Simulation summary

We ran r²SCAN on SrMgGe3 (space group Cmcm) and found that its volume of the conventional unit cell is 470.3 Å³ and its number of formula units Z is 4.
We ran r2SCAN+U on Ni2PtO4 (space group P2221) and found that its volume of the conventional unit cell is 305.8 Å³ and its number of atoms in the cell is 28.
When In3As2Sb (space group P3m1) is calculated with PBEsol, the volume of the conventional unit cell (Z = 1) is 181.7 Å³.
We ran SevenNet-0+D3(BJ) (machine-learned potential) on AuS2Cl (space group C2221) and found that its volume of the conventional unit cell is 382.8 Å³, its number of atoms in the cell is 16 and its volume per atom is 23.92 Å³.
When Cd3ZnTe4 (space group P-43m) is calculated with Stillinger-Weber (force field), the volume of the conventional unit cell (8 atoms) is 260.1 Å³.
We ran MACE-MPA-0 (machine-learned potential) on Al6PAs5 (space group P3m1) and found that its volume of the conventional unit cell (12 atoms) is 276.4 Å³.
We ran PET-OMAD-S (machine-learned potential) on TiW (space group Cmme) and found that its volume of the conventional unit cell is 127.9 Å³ and its number of atoms in the cell is 8.
When BiSF (space group Pnma) is calculated with r2SCAN+D3(BJ)-ATM+SOC, the volume of the conventional unit cell is 228.7 Å³ and the number of atoms in the cell is 12.
When LaPt (space group I41/amd) is calculated with r²SCAN, the volume of the conventional unit cell is 406.1 Å³ and the number of formula units Z is 8.
When ZrSbSe (space group Immm) is calculated with r2SCAN+SOC, the volume of the conventional unit cell is 283.0 Å³ and the number of formula units Z is 4.
We ran PBEsol on Mg4CGe (space group P4/mmm) and found that its volume of the conventional unit cell is 103.7 Å³ and its number of atoms in the cell is 6.
When In3GaP2As2 (space group Fmm2) is calculated with PBE, the volume of the conventional unit cell is 845.3 Å³ and the number of formula units Z is 4.
We ran r²SCAN on Ba2Au6In (space group Fm-3m) and found that its volume of the conventional unit cell is 914.1 Å³ and its number of formula units Z is 4.
We ran PBE+U on Cs3CuCoO4 (space group Cmcm) and found that its volume of the conventional unit cell is 767.2 Å³ and its number of atoms in the cell is 36.
When TaRh4Zn3 (space group P4/mmm) is calculated with r²SCAN, the volume of the conventional unit cell (Z = 1) is 111.0 Å³.
We ran PET-OMAD-S (machine-learned potential) on Bi3AsSeTe5 (space group Cm) and found that its volume of the conventional unit cell is 617.3 Å³ and its number of formula units Z is 2.
We ran PBE on Sr2AuBrF2 (space group P4mm) and found that its volume of the conventional unit cell (Z = 1) is 135.6 Å³.
When ZnBe3Mo4N8 (space group Pm) is calculated with PBEsol, the volume of the conventional unit cell (Z = 1) is 145.8 Å³.
When zinc-blende aluminum phosphide (space group F-43m) is calculated with PBE, the volume of the conventional unit cell is 167.4 Å³, the number of formula units Z is 4 and the volume per atom is 20.93 Å³.
When Mg6Tl3InGa6 (space group C2) is calculated with PBEsol, the volume of the conventional unit cell (Z = 2) is 670.2 Å³.
When MoS (space group Pm) is calculated with r2SCAN+rVV10, the volume of the conventional unit cell (Z = 40) is 1388 Å³ and the volume per atom is 17.35 Å³.
When Pd2Ge (space group P4/nmm) is calculated with PET-MAD-S 1.6 (machine-learned potential), the volume of the conventional unit cell (6 atoms) is 92.74 Å³.
When PbMn2O6 (space group P-31m) is calculated with r²SCAN (remark: not the ground state), the volume of the conventional unit cell is 96.26 Å³, the number of formula units Z is 1 and the volume per atom is 10.70 Å³.
When Ag2HfIrO5 (space group C2/m) is calculated with r²SCAN, the volume of the conventional unit cell is 934.6 Å³ and the number of formula units Z is 8.